## AmSe2Br2 (space group C2/m, #12)
r²SCAN+rVV10 results
magnitude of ms(Am) with SOC: 5.97 μ_B
total spin magnetic moment with spin-orbit coupling: 5.95 μB per formula unit

## terbium disulfide (TbS2) (space group P21/c, #14)
r²SCAN results
effective mass of electrons along the crystallographic c axis: 0.31 m₀
me* along b: 0.33 m₀
effective mass of electrons along the crystallographic a axis: 0.56 m₀

## Si3As4 (space group P-43m, #215)
r²SCAN results
conduction-band density-of-states effective mass: 0.66 m₀
effective density of states in the conduction band at 300 K: 1.3e+19 cm⁻³
gap to the next-higher conduction band: 0.00 eV
hole effective mass: 0.37 m₀
hole DOS effective mass: 2.6 m₀
Nv at 300 K: 1.1e+20 cm⁻³

## portlandite slaked lime
r²SCANh results
calculated Eg: 5.80 eV

## Ba2MgPt2In3 intermetallic (space group Cm, #8)
r²SCAN results
C11: 46.3 GPa
C12: 33.0 GPa
C13: 27.1 GPa
C22: 93.2 GPa
C23: 53.7 GPa
C33: 88.3 GPa

## WMo5 intermetallic (space group C2/m, #12)
r²SCAN results
mean atomic volume: 15.7 Å3/atom

## HfMoP (hafnium molybdenum phosphide) (space group P-62m, #189)
r²SCAN results
Tc with μ* = 0.10: 0.00 K
Tc with μ* = 0.16: 0.00 K

## Y3WB7 (yttrium tungsten boride) (space group Cmcm, #63), holes
HSE06+SOC results
Seebeck coefficient (1e+18 cm⁻³ doping, 600 K): -15 μV/K
Seebeck coefficient (1e+19 cm⁻³ doping, 600 K): -14 μV/K
Seebeck coefficient (1e+20 cm⁻³ doping, 600 K): -6 μV/K
Seebeck coefficient (1e+21 cm⁻³ doping, 600 K): 49 μV/K

## RbAuI3 (space group C2/m)
r²SCAN+rVV10 results
hole eff. mass (b direction): 0.25 m₀
hole eff. mass (6° from c): 0.36 m₀
mh at 6° to the (100) plane normal: 3.0 m₀

## Sr2ZnCuAs2 (strontium zinc copper arsenide) (space group P-6m2, #187)
PET-MAD-S 1.6 (machine-learned potential) results
single-crystal elastic constant C44: 32.99 GPa
Poisson's ratio νH in the Hill approximation: 0.232
longitudinal sound speed in the polycrystalline material: 4.232 km s⁻¹
shear sound speed (polycrystalline): 2.501 km s⁻¹
Debye temperature ΘD from the average sound velocity: 288.8 K

## ScZn2Ga intermetallic (space group P4/mmm, #123), Ge at the Ga position (GeGa), 12.5% Ge substitution
HSE06 results
density of states N(E) averaged over approximately EF ± 0.4 eV: 0.409 states/eV per atom

## Rb2MgClBr3 (space group Immm, #71)
r²SCAN results
remark: doubtful
directional harmonic mean hole mass ⟨1/mh*⟩⁻¹: 2.132 m₀